Simulation summary

With r2SCAN with HSE06 band edges, we obtain for Sc-site Ce in ScAlTeO6 in P-31c (in the growth limit that most favours this defect) a formation energy (charge +1, Fermi level at VBM) of -2.06 eV, a formation energy (charge 0, Fermi level at VBM) of 1.28 eV and a formation energy (charge -2, Fermi level at VBM) of 10.49 eV.

With r2SCAN+rVV10, we obtain for C22H36MnN6O12 in P-1 a convex hull distance ΔE_hull of 125 meV/atom, an E_coh per atom of 4.65 eV atom⁻¹ and a density ρ of 1.60 g/cm3.

Calculations on Rb4SiCl3 in I-43m with DFT-r2SCAN yield a modulus of rigidity of 7 GPa and a Young's modulus (Y) of 17 GPa.

With r2SCAN, quasi-harmonic to first order, we obtain for samarium orthoaluminate perovskite a r²SCAN orientation-averaged coefficient of linear thermal expansion at 300 K of 6.7 ×10⁻⁶ K⁻¹, a r2SCAN average linear TEC in the range 300–1000 K of 8.4 ×10⁻⁶ K⁻¹, a r2SCAN-calculated mean Grüneisen constant at 300 K of 1.34 and a (∂P/∂T)_V at 300 K (r2SCAN) of 3.86 MPa/K.

Calculations on Pm-3m CoAl(100) on Fddd TiGe2(111), fit 3 with r2SCAN+rVV10 yield a work of separation of 4.58 J m⁻², a minimum interfacial distance of 2.27 Å and a ΔΦ (CoAl relative to TiGe2) of -0.198 eV.

Calculations on La2CrVS6 in P21/c with DFT-r2SCAN yield a cell volume per atom of 20.7 Å^3/atom.

Calculations on Ca3TeSe2 in Immm with r2SCAN+rVV10 yield an electric field gradient Vzz at Te of 3.40 ×10²¹ V/m², an EFG asymmetry parameter η at the Te site of 0.02, an electric field gradient Vzz at Se of -1.13 ×10²¹ V/m² and an EFG asymmetry parameter η at the Se site of 0.81.

With r2SCAN+rVV10 shifted to the HSE06 gap, we obtain for Cs3UNp2Se6 (cesium uranium neptunium selenide) in C2/m an index of refraction at 589 nm along a principal axis tilted 21° from a of 2.24, a principal refractive index at 589 nm (axis inclined 35° to c) of 2.32 and a principal refractive index at 589 nm (14° from b) of 2.50.

Calculations on the Sr-Au-Zn-Sn compound SrAuZnSn2 in I-4m2 with DFT-r2SCAN yield an imaginary dielectric function ε2 (interband only) at 0.5 eV of 24, an imaginary dielectric function ε2 (interband only) at 0.75 eV of 19, an imaginary dielectric function ε2 (interband only) at 1 eV of 17, an imaginary dielectric function ε2 (interband only) at 1.25 eV of 19, an imaginary dielectric function ε2 (interband only) at 1.5 eV of 19 and an imaginary dielectric function ε2 (interband only) at 2 eV of 20.

Calculations on Cs2YPaSe4 in P2/m with r2SCAN+rVV10 yield a D(EF) of 0.50 per eV per atom.

With r2SCAN+rVV10, we obtain for PSe in P2_1/c a magnetic moment per atom of 0.00 Bohr magnetons per atom.

With v2-sregTM, we obtain for Zr2NbSn2Se10 in P3m1 a DOS within ~0.4 eV of EF of 0.215 states/eV per atom.

In experiments on TiS2 (P-3m1), the band gap is 0.3 eV (CdI2 type, single crystal). Calculations on 1T-titanium(IV) sulfide in P-3m1 with HSE06+D3(BJ) yield a calculated largest Eg near the Fermi energy of 0.576 eV and a calculated occupied-unoccupied gap of 0.576 eV.

With DD-RSH-CAM, we obtain for a Cd-on-Te antisite defect in MgCdTe2 (magnesium cadmium telluride) in Pmc2_1 a (2+/+) charge transition level above the VBM of 1.61 eV, a (2+/+) charge transition level below the CBM of 1.35 eV, a (+/0) charge transition level above the VBM of 1.75 eV, a (+/0) charge transition level below the CBM of 1.21 eV, a (0/-) charge transition level above the VBM of 2.33 eV and a (0/-) charge transition level below the CBM of 0.63 eV.

With DFT-PBEsol, we obtain for Hg2Zn3Se3Te2 in Cm a cell volume per atom of 27.0 Å^3/atom.

Calculations on Y3Pd12Ag in P4/mmm with DFT-r2SCAN yield an unscreened Drude plasma energy of 3.80 eV, a smallest eigenvalue of the unscreened plasma frequency tensor of 2.90 eV, a ħω of the lowest plasmon of 8.38 eV, an absorptance averaged over the solar spectrum in the opaque limit of 47 %, a visible transmittance T_vis at a film thickness of 10 nm of 24 % and a bandwidth of hyperbolic dispersion of 0.00 eV.

Calculations on Bi25MnO40 in C2 with r2SCAN+U yield a Mn-projected spin moment magnitude from a calculation with spin-orbit coupling of 1.56 μB and a total spin mag. moment incl. SO coupling of 2.00 μB per formula unit.

Calculations on the Mn-Co-Ga compound MnCo4Ga3 in R-3m with DFT-PBEsol (remark: without LO-TO splitting) yield a highest phonon wavenumber at q = 0 (without LO–TO splitting) of 269 cm-1.

With DFT-PBEsol, we obtain for a (11-20) slab of MgGeSb2 in P3m1 (4.4-Å-thick slab) a specific surface energy of 0.32 J m⁻².

With DFT-r2SCAN, we obtain for Sr6Ge (strontium germanide) in P2_1/m a maximum magnetic moment on an individual atom of 0.10 μB, a magnetization of 0.00 T and a magnitude of the spin polarization at the Fermi level of 25 %.

With r2SCAN + spin-orbit coupling, we obtain for cubic rubidium hexaiodotellurate (remark: The undoped crystal's own electrons and holes change the coefficient by 10 μV/K or more up to 10¹⁸ per cm³ at 900 K, and the second set's often at heavier doping and lower temperature too. Those values hang on the gap, and on giving electrons and holes the same relaxation time. r2SCAN usually makes a gap too narrow. HSE06 gives these bands a gap of 1.51 eV) an undoped thermopower S at 600 K with relaxation time inversely proportional to the DOS of -999 uV/K and an undoped thermopower S at 900 K with relaxation time inversely proportional to the DOS of -675 uV/K.

With rVV10, we obtain for LuH2Cl in R-3m a hole eff. mass (directional harmonic avg.) of 0.237 m₀, an isotropic shear modulus μ (Hill approximation) of 26.25 GPa, an E_Hill of 65.87 GPa, a second-order elastic constant C11 of 144.2 GPa and a second-order elastic constant C12 of 40.51 GPa.

Calculations on the Sr-Pd-Ga compound Sr2PdGa3 in P-6m2 with DFT-r2SCAN yield a modulus of rigidity of 24.4 GPa, a Young's modulus (Y) of 63.0 GPa, a Poisson's ratio ν of 0.29, a density ρ of 5.38 g/cm3, a K of 47.1 GPa and an elastic anisotropy (universal index) of 0.47.

Calculations on TlAgSe (thallium silver selenide) in Pnma with r2SCAN + spin-orbit coupling (remark: The undoped crystal's own electrons and holes change the coefficient by 10 μV/K or more up to 10¹⁸ per cm³ at 600 K and up to 10¹⁹ at 900 K, and the second set's often at heavier doping and lower temperature too. Those values, of which some even have their sign reversed, hang on the gap, and on giving electrons and holes the same relaxation time. r2SCAN usually makes a gap too narrow. HSE06 gives these bands a gap of 0.99 eV) yield an intrinsic conductivity normalised by the relaxation time τ at 600 K of 0.0061 ×10¹⁸ per Ω m s and an intrinsic conductivity normalised by the relaxation time τ at 900 K of 0.14 ×10¹⁸ per Ω m s.

Calculations on Tb3CuSiS7 in P6_3 with DFT-r2SCAN yield a stiffness coefficient c11 of 137 GPa, a stiffness coefficient c12 of 43.9 GPa, a stiffness coefficient c13 of 55.7 GPa, a stiffness coefficient c33 of 101 GPa and a stiffness coefficient c44 of 41.1 GPa.

With RPBE, we obtain for wolframite-type manganese molybdate a Mn spin moment of 3.93 μB.

Calculations on Ca2AuP (calcium gold phosphide) in Amm2 with DFT-r2SCAN yield a lightness (L*) of 69, an a* value of -3, a CIELAB yellow-blue coordinate b* of -4 and a CIELAB chroma C* of 5.

With r2SCAN+rVV10, we obtain for RbMgAsS3 in P21/m a density of states effective mass of holes of 4.2 m₀, a Nv at 300 K of 2.2e+20 cm⁻³ and a valence-band separation Ev1 − Ev2 of 0.09 eV.

With DFT-r2SCAN, we obtain for the Sc-Mg-Ga compound Sc2MgGa2 in P4/mbm a stiffness coefficient c11 of 134 GPa, a stiffness coefficient c12 of 34.0 GPa, a stiffness coefficient c13 of 65.7 GPa, a stiffness coefficient c33 of 86.1 GPa, a stiffness coefficient c44 of 77.3 GPa and a stiffness coefficient c66 of 66.8 GPa.

With DFT-HSE06, we obtain for Ga-site Be neighboring a Ga vacancy in wurtzite gallium(III) nitride (remark: Be_Ga–v_Ga can rearrange into a lower defect) an association energy (EF = Ev + Eg/2, positive = bound) of 0.09 eV.

Calculations on N-site C neighboring Si-site P in β-silicon nitride with DFT-r2SCAN yield an association energy (C_N⁺ + P_Si⁺ ⇌ (C_N-P_Si)²⁺, positive = bound) of -0.26 eV, an association energy (C_N⁰ + P_Si⁺ ⇌ (C_N-P_Si)⁺, positive = bound) of 0.51 eV, an association energy (C_N⁻ + P_Si⁺ ⇌ (C_N-P_Si)⁰, positive = bound) of 1.53 eV and an association energy (C_N⁻ + P_Si⁻ ⇌ (C_N-P_Si)²⁻, positive = bound) of -0.03 eV.

Calculations on Ba4AsBr3 in Cmmm with DFT-HSE06 yield a calculated bandgap of 0.00 eV.